CoVHf (Amm2, No. 38) by r2SCAN → mean atoms-in-molecules (AIM) basin volume for Hf 14.7 Å^3, mean atoms-in-molecules (AIM) basin volume for V 13.5 Å^3, mean atoms-in-molecules (AIM) basin volume for Co 16.1 Å^3
RuMgF<sub>6</sub> (R-3, No. 148) by r2SCAN → mean atoms-in-molecules (AIM) basin volume for Mg 4.5 Å^3, mean atoms-in-molecules (AIM) basin volume for Ru 10.4 Å^3, mean atoms-in-molecules (AIM) basin volume for F 14.2 Å^3